Calculated properties

formula, symmetry, theory, result
Pt, Fm-3m, PET-OMAD-S (machine-learned potential), conventional cell volume (4 atoms) 59.99 Å³; volume per atom 15.00 Å³
NiAuBi3, "P21/m, monoclinic", SG4, conventional cell volume (Z = 2) 238.1 Å³
Sc3Pd2Sn4, P-6, HSE06 hybrid DFT, conventional cell volume 190.7 Å³; number of atoms in the cell 9
CaCo2O4, "Fd-3m, cubic", PET-OMat-S (machine-learned potential), conventional cell volume 613.6 Å³; number of formula units Z 8; volume per atom 10.96 Å³
Na2UPuBr8, P2/m, r²SCAN+U, conventional cell volume (Z = 1) 416.6 Å³
Sb8S3, "R-3m, rhombohedral", vdW-DF3-opt2, conventional cell volume (hexagonal axes) 915.1 Å³; number of atoms in the cell 33
In5Sb3As2, "C2, monoclinic", SCAN+rVV10, conventional cell volume 634.6 Å³; number of formula units Z 2
Cs2CrF5, P4/mmm, r²SCAN+rVV10, conventional cell volume (8 atoms) 167.3 Å³; volume per atom 20.91 Å³